Calculated properties

With r²SCAN+U, we obtain for Na2Ni2FeO6 in C2/m a hole mass (along a) of 4.4 m_e and a hole mass (along b) of 35 m_e.

Calculations on C19H13BrO3S in P-1, #2 with r²SCAN+rVV10 yield a hole mass (at 6° from a) of 8.0 m_e and a hole mass (at 9° from b) of 17 m_e.

With r²SCAN+rVV10, we obtain for RuRb2Br4F2 in C2/m, #12 a hole mass (along b) of 1.7 m_e and a hole mass (along c) of 2.0 m_e.

With r²SCAN, we obtain for ZrBaO3 in I4/mcm, #140 a hole mass (in the ab plane) of 2.1 m_e and a hole mass (along c) of 1.9 m_e.

Calculations on Li3DyHo2Te6 in C2/m with r²SCAN+rVV10 yield a hole mass (normal to the ab plane) of 0.37 m_e, a hole mass (along b) of 0.83 m_e and a hole mass (along a) of 0.85 m_e.

Calculations on CsRbB2Br8 in P-3 with r²SCAN+rVV10 yield a hole mass (in the ab plane) of 5.3 m_e and a hole mass (along c) of 14 m_e.

With r²SCAN+rVV10, we obtain for YKCs2As2 in Ibam, #72 a hole mass (along c) of 0.53 m_e, a hole mass (along a) of 2.4 m_e and a hole mass (along b) of 21 m_e.

With r²SCAN, we obtain for VAl2KO6 in C2/c, #15 a hole mass (at 2° from the normal to the ab plane) of 8.2 m_e, a hole mass (at 2° from a) of 12 m_e and a hole mass (along b) of 33 m_e.

With r²SCAN, we obtain for TiAl2Ca3Si3O13F2 in P-1, #2 a hole mass (at 12° from a) of 5.5 m_e, a hole mass (at 25° from b) of 14 m_e and a hole mass (at 9° from [1−11]) of 15 m_e.

Calculations on Cs2SiOSe2 in C2/m with r²SCAN+rVV10 yield a hole mass (along b) of 2.1 m_e, a hole mass (at 3° from [10−1]) of 3.8 m_e and a hole mass (at 22° from [101]) of 5.0 m_e.

Calculations on Sr3Li2Si2 in Pbcm, #57 with r²SCAN yield a hole mass (along c) of 0.37 m_e, a hole mass (along b) of 1.1 m_e and a hole mass (along a) of 1.3 m_e.

Calculations on ThAuKSe3 in Cmcm, #63 with r²SCAN+rVV10 yield a hole mass (along a) of 0.36 m_e, a hole mass (along c) of 1.4 m_e and a hole mass (along b) of 25 m_e.